Calculated properties

We ran BEEF-vdW on Ti substituting for V in NbVAl6 (P4/mmm) (1 in 4) and found that its DOS near E_F (about ±0.4 eV) is 0.264 states/eV per atom.

When Y2PtCu4Ga3 (#115) is calculated with HSE06, the DOS near E_F (about ±0.4 eV) is 0.418 states/eV per atom.

We ran r2SCAN on Sn5GeSi3C3 (Cm) (+1% biaxial strain in the (010) plane) and found that its DOS near E_F (about ±0.4 eV) is 0.095 states/eV per atom, its ΔE vs. the undeformed cell is 2.511 meV/atom and its average in-plane stress (σ_xx + σ_yy)/2 (tensile > 0) is 1.915 GPa.

When the neutral point defect v_Sr in Sr2Zn3Ga5 (#115) (30-atom cell) is calculated with PBEsol, the DOS near E_F (about ±0.4 eV) is 0.366 states/eV per atom.

When VCo5 (Cmmm) is calculated with r2SCAN+rVV10 (remark: doubtful), the DOS near E_F (about ±0.4 eV) is 0.863 states/eV per atom, the spin polarization near the Fermi level is -57.52 % and the maximum spin magnetic moment on a single atom is 1.796 μ_B.

When Sr3TiFe2O9 (#123) (+1.6% uniaxial strain along [110], other dimensions held) is calculated with TASK, the DOS near E_F (about ±0.4 eV) is 0.137 states/eV per atom, the spin polarization near the Fermi level is 32.62 % and the maximum spin magnetic moment on a single atom is 3.633 μ_B.

When La6SnBi (#123) is calculated with HSE06, the DOS near E_F (about ±0.4 eV) is 1.032 states/eV per atom.

When the neutral point defect B_i in Pd12AgSn3 (#123) (32-atom cell) is calculated with PBEsol (remark: doubtful), the DOS near E_F (about ±0.4 eV) is 0.554 states/eV per atom.

When a neutral Ag vacancy (next to 9 Ag and 3 Au) in AuAg3 (C2/m) (36-atom cell) is calculated with r2SCAN+SOC, the DOS near E_F (about ±0.4 eV) is 0.264 states/eV per atom.

We ran HISS on Sr4In2Zn6Sn3Ge5 (#42) (+0.75% biaxial strain in the (001) plane) and found that its DOS near E_F (about ±0.4 eV) is 0.147 states/eV per atom.

We ran MS0 on AlCd (#164) (4 + 4 superlattice) and found that its DOS near E_F (about ±0.4 eV) is 0.362 states/eV per atom.

We ran r2SCAN on Cu4Au4In (#8) and found that its DOS near E_F (about ±0.4 eV) is 0.277 states/eV per atom.

We ran PBEsol on Sr2Ca2Ru4SiGe3 (I4mm) (+0.8% biaxial strain in the (001) plane) and found that its DOS near E_F (about ±0.4 eV) is 0.437 states/eV per atom, its ΔE vs. the undeformed cell is 1.340 meV/atom and its average in-plane stress (σ_xx + σ_yy)/2 (tensile > 0) is 1.325 GPa.

We ran HISS on La2Pd4Ge3Si (#115) and found that its DOS near E_F (about ±0.4 eV) is 0.379 states/eV per atom.

We ran EV93 on HfRh2Zn (#123) and found that its DOS near E_F (about ±0.4 eV) is 0.182 states/eV per atom.

We ran HSE12 on the point defect Si_Ga in Zr2Pt2GaAl (#187) (1 in 6) (remark: doubtful: it relaxed to a cell whose proportions differ from the given one's by over 8%) and found that its DOS near E_F (about ±0.4 eV) is 0.363 states/eV per atom.

We ran N12 on YPd2Zn5 (#12) and found that its DOS near E_F (about ±0.4 eV) is 0.432 states/eV per atom.

When the neutral point defect Sn_Zr (14-fold site) in Zr5Al2Sn (#69) (32-atom cell) is calculated with HSE06, the DOS near E_F (about ±0.4 eV) is 0.753 states/eV per atom.

When Ta5Fe (C2/m) is calculated with HSE06, the DOS near E_F (about ±0.4 eV) is 0.776 states/eV per atom, the spin polarization near the Fermi level is -9.01 % and the maximum spin magnetic moment on a single atom is 2.798 μ_B.

We ran TASK on Ni6SiGe (#166) and found that its DOS near E_F (about ±0.4 eV) is 0.643 states/eV per atom.

When FeCo2Al3 (I4/mmm) is calculated with PBEsol (remark: doubtful: the average over energy may be far from the value at the Fermi level itself, and can even change the other way), the DOS near E_F (about ±0.4 eV) is 0.710 states/eV per atom.

We ran r2SCAN on Ta2Ag9Ni (P4/mmm) (on the lattice of Ta2Pt9Ni) and found that its DOS near E_F (about ±0.4 eV) is 0.775 states/eV per atom and its spin polarization near the Fermi level is 0.01 %.

When the neutral point defect B_i in Y6Ge2As3Se (#2) (36-atom cell) is calculated with r2SCAN, the DOS near E_F (about ±0.4 eV) is 0.227 states/eV per atom.

We ran LDA on Ga substituting for Sb in ZrPd2Sb (P63/mmc) (1 in 8) and found that its DOS near E_F (about ±0.4 eV) is 0.553 states/eV per atom.

We ran LDA on MnSnNi6 (#123) (1 + 1 superlattice) and found that its DOS near E_F (about ±0.4 eV) is 1.085 states/eV per atom, its spin polarization near the Fermi level is 22.75 %, its maximum spin magnetic moment on a single atom is 2.663 μ_B, its spin-orbit-induced magnetic anisotropy energy (positive for an easy axis) is 0.017 meV/atom, its MCA energy density (+ easy axis, − easy plane) is 0.243 MJ/m³ and its m_L (most magnetic element) is 0.035 μ_B.

When Ge substituting for Bi (6-fold site) in Li4Ba3Bi4 (C2/m) (1 in 12) is calculated with HSE03, the DOS near E_F (about ±0.4 eV) is 0.233 states/eV per atom.

When AgGeSiAs3 (#1) is calculated with optB86b-vdW, the DOS near E_F (about ±0.4 eV) is 0.178 states/eV per atom.

When the neutral point defect F_i in K3ZnF6 (#87) (30-atom cell) is calculated with vdW-DF3-opt1, the DOS near E_F (about ±0.4 eV) is 0.520 states/eV per atom.

We ran r2SCAN on the point defect Fe_Cu (site 1 of 3) in La2NiCu3Si4 (#115) (1 in 9) and found that its DOS near E_F (about ±0.4 eV) is 0.400 states/eV per atom, its spin polarization near the Fermi level is -7.66 %, its cell spin magnetic moment is 2.052 μ_B and its maximum spin magnetic moment on a single atom is 2.121 μ_B.

When LaW8C9 (#160) (close pair) is calculated with HSE06, the DOS near E_F (about ±0.4 eV) is 0.227 states/eV per atom.

When CoCu2Sb8 (P-1) is calculated with r2SCAN, the DOS near E_F (about ±0.4 eV) is 0.382 states/eV per atom.

When Nb3As2P (#44) is calculated with r2SCAN, the DOS near E_F (about ±0.4 eV) is 0.249 states/eV per atom.